Simulation summary

vanadium oxyphosphate (C2, #5) was studied in r²SCAN, where its total magnetic moment per atom equals 0.00 μB/atom.
Within r²SCAN, Sr23SnSi8O40 (P4, #75) is found to have a total magnetic moment per atom of 0.00 μB/atom.
Within r²SCAN, pyrochlore Lu2Ge2O7 (Fd-3m) is found to have a total magnetic moment per atom of 0.00 μB/atom.
YbB6 (Pm-3m) was studied in rVV10, where its total magnetic moment per atom equals 0.00 μB/atom.